Calculated properties

## LiGeO2F (space group Pm, monoclinic), hydrogen interstitial
a hydrogen-like model (on r2SCAN+rVV10's band mass) results
remark: a hydrogen-like estimate
E_C − E_D of interstitial hydrogen (DD-RSH-CAM): 0.05 eV
distance of the deepest charge transition level from the closer band edge, calculated with DD-RSH-CAM: 0.05 eV